DFT results

We ran r²SCAN+rVV10 with HSE06 band edges on MnIr (112) (P4/mmm) on top of Ca<sub>3</sub>WO<sub>6</sub> (010) (P2<sub>1</sub>/c) (remark: this method failed a lab check: a barrier's change between two metals on one substrate) and found that its n-type Schottky barrier height is 1.23 eV and its p-type Schottky barrier height is 3.39 eV. We ran r²SCAN on Sn<sub>2</sub>K [P6<sub>3</sub>/mmc, hexagonal] and found that its interband ε<sub>2</sub> at 3 eV is 6.4 and its interband ε<sub>2</sub> at 5 eV is 3.9. We ran r²SCAN on the (111) surface of Heusler ScPd2Sn [Fm-3m] (ending in half a plane of Sn over Pd) and found that its work function Φ is 4.65 eV. We ran r²SCAN+rVV10 on BiLaS<sub>3</sub> [P2<sub>1</sub>/c, monoclinic] and found that its ⟨q<sub>Bader</sub>⟩(La) is 1.94 e, its ⟨q<sub>Bader</sub>⟩(Bi) is 1.36 e and its ⟨q<sub>Bader</sub>⟩(S) is -1.10 e. We ran r²SCAN+D3(BJ) on ThK<sub>2</sub>IBr<sub>5</sub> [Cm, monoclinic] and found that its enthalpy of formation is -2.11 eV atom⁻¹. When SnPb<sub>3</sub>Se<sub>4</sub> [R-3m, rhombohedral] ((0001) biaxial strain, ε = -1%) is calculated with PBEsol, the volume is 27.6 A^3/atom. We ran r²SCAN on CoFe<sub>2</sub>Mn<sub>6</sub>(010) surface [Amm2, orthorhombic] and found that its surface formation energy is 1.84 J/m². When Ti2Pd3Au2 [C2/m] is calculated with r²SCAN, the position of the reflectivity dip is 480 nm and the reflectivity at the dip is 51 %. We ran r²SCAN on YNi on a SiGe (100) substrate and found that its energy per unit interface area is -0.57 J/m². We ran r²SCAN on beta-Ta2H [C222] and found that its volume is 12.9 A^3/atom. We ran r²SCAN on IrSc<sub>2</sub>Si [Amm2, orthorhombic] and found that its scandium 3d density of states at the Fermi energy per eV per scandium atom is 0.59, its iridium 5d density of states at the Fermi energy per eV per iridium atom is 0.37 and its silicon 3p density of states at the Fermi energy per eV per silicon atom is 0.43. We ran r²SCAN on cubic sodium magnesium hydride (remark: the crystal is unstable) and found that its ΔE for H<sub>2</sub> release is 0.83 eV per molecule. We ran r²SCAN on chalcopyrite CGSe [I-42d, tetragonal] and found that its unsigned quadrupole coupling constant (QCC) of Ga is 1.06 MHz, its highest nuclear quadrupole resonance frequency of gallium is 0.529 MHz, its zz component of the Se electric-field-gradient tensor in its principal axis system is -17.2 ×10²¹ V/m² and its electric field gradient asymmetry η at the selenium nucleus is 0.76. When AuNi<sub>4</sub>La<sub>2</sub>Si<sub>3</sub> [P-4m2, tetragonal] is calculated with r²SCAN, the elastic stiffness constant C<sub>11</sub> is 185 GPa, the elastic stiffness constant C<sub>12</sub> is 78.4 GPa, the elastic stiffness constant C<sub>13</sub> is 118 GPa, the elastic stiffness constant C<sub>33</sub> is 171 GPa, the elastic stiffness constant C<sub>44</sub> is 48.5 GPa and the elastic stiffness constant C<sub>66</sub> is 22.3 GPa. When GaMgF<sub>5</sub> [Immm, orthorhombic] is calculated with r²SCAN, the calculated direct band gap is 6.59 eV. We ran r²SCAN on AlGaPd<sub>2</sub>Cd<sub>4</sub> [P-6m2, hexagonal] ((0001) biaxial strain, ε = -1.2%) and found that its volume is 18.2 A^3/atom. We ran BEEF-vdW on Ni<sub>2</sub>Rb<sub>3</sub>CsO<sub>4</sub> [Amm2, orthorhombic] and found that its magnetic moment is 0.40 μB per atom. When Ca<sub>2</sub>GeSiN<sub>4</sub> [I-4, tetragonal] is calculated with HSE06+BSE, the n<sub>BSE</sub>(589 nm) is 2.340. When ZnCu<sub>2</sub>SiTe<sub>2</sub>Se<sub>2</sub> [P1, triclinic] is calculated with r²SCAN+rVV10, the ρ<sub>calc</sub> is 5.62 g/cm³, the formation energy with respect to competing phases is 32 meV atom⁻¹ and the cohesive energy is 3.48 eV atom⁻¹. When MnYC<sub>2</sub> [Cmcm, orthorhombic] is calculated with r²SCAN, the ρ<sub>calc</sub> is 5.74 g/cm³, the formation energy with respect to competing phases is 10 meV atom⁻¹, the cohesive energy is 5.99 eV atom⁻¹ and the electronic density of states at the Fermi level N(E<sub>F</sub>) is 0.18 per eV per atom. We ran r²SCAN+rVV10 shifted to the HSE06 gap on ZnN<sub>4</sub>H<sub>8</sub>Cl<sub>2</sub> [C2/m, monoclinic] and found that its absorption threshold for vertical transitions at α = 1 μm⁻¹ is 6.78 eV, its calculated absorption onset relative to the band gap is 0.40 eV, its absorption threshold for vertical transitions at α = 10 μm⁻¹ is 7.22 eV, its coefficient of direct absorption for 589 nm light is 0.00 per μm and its photovoltaic efficiency limit of a 0.5 μm film from direct optical transitions is 0.0 %. When Al<sub>12</sub>V [Im-3, cubic] is calculated with r²SCAN, the CIELAB lightness L* is 89, the CIELAB a* is 0.00, the colour coordinate b* is 0.00 and the CIELAB chroma is 1. When Si7C [P-4m2] (+0.5% biaxial strain in the (001) plane) is calculated with r²SCAN, the strain energy E<sub>s</sub> is 0.564 meV atom⁻¹ and the average in-plane stress (σ<sub>xx</sub> + σ<sub>yy</sub>)/2 (tensile > 0) is 1.041 GPa. We ran r²SCAN+rVV10 on YCe<sub>3</sub>Rb<sub>3</sub>S<sub>8</sub> [R-3m, rhombohedral] and found that its cerium site moment is 0.71 μB. We ran r²SCAN on Ga<sub>5</sub>Co<sub>2</sub>Hf [I4/mmm, tetragonal] (remark: metallic, and in good metals electrons carry most of the heat) and found that its B/G ratio is 1.70, its v<sub>l</sub> is 5.00 km s⁻¹, its transverse elastic wave velocity v<sub>t</sub> is 2.87 km s⁻¹, its Debye velocity is 3.19 km s⁻¹, its Debye temperature θ<sub>D</sub> is 392 K and its lower limit of lattice thermal conductivity is 1.0 W m⁻¹ K⁻¹. When ferrous aluminate (FeAl<sub>2</sub>O<sub>4</sub>) [I4<sub>1</sub>/amd, tetragonal] is calculated with r²SCAN+U, the specific heat capacity at constant volume c<sub>V</sub> (T = 298 K) is 0.690 J/(g K). When Pd incorporated on the Au sublattice in AlCuAu [Ama2, orthorhombic] (substituted fraction x = 1/12) is calculated with r²SCAN+SOC (remark: doubtful: it includes the strain energy of another functional's geometry), the substitutional energy is -0.65 eV. When Magnéli phase V5O9 [P-1] is calculated with r²SCAN+U, the shear modulus μ is 92 GPa. We ran r²SCAN on Rb<sub>6</sub>Si<sub>2</sub>O<sub>7</sub> [P2<sub>1</sub>/c, monoclinic] (evaluated at temperature T = 300 K) and found that its frequency ω at which the normalized cumulative κ<sub>L</sub> of 100 nm grains reaches 50% is 34 cm^-1 and its frequency ω at which the normalized cumulative κ<sub>L</sub> of 100 nm grains reaches 90% is 201 cm^-1. When N incorporated on the O sublattice in Sr<sub>6</sub>CaZrB<sub>6</sub>O<sub>18</sub> [R-3, rhombohedral] (Wyckoff site 18f, x = 0.04, y = 0.16, z = 0.38) is calculated with HSE06, the (+/0) donor level above the valence band is 0.82 eV, the (+/0) donor level below the conduction band is 5.26 eV, the (0/−) acceptor level above the valence band is 2.20 eV and the (0/−) acceptor level below the conduction band is 3.88 eV. We ran r²SCAN on Al<sub>5</sub>PtMg [P4/mmm, tetragonal] and found that its plasma energy is 6.24 eV, its Fermi velocity v<sub>F</sub> (rms) is 9.21 ×10⁵ m/s, its ρ·λ is 12.3 ×10⁻¹⁶ Ω m², its smallest intraband plasma frequency is 5.87 eV, its maximum plasma energy ħω_p is 6.42 eV and its ρ<sub>0λ</sub> along the best axis is 11.6 ×10⁻¹⁶ Ω m². When SnCsIO<sub>6</sub> [P312, trigonal] is calculated with HSE06, the calculated direct band gap is 4.42 eV and the calculated energy gap including spin-orbit interaction is 4.28 eV.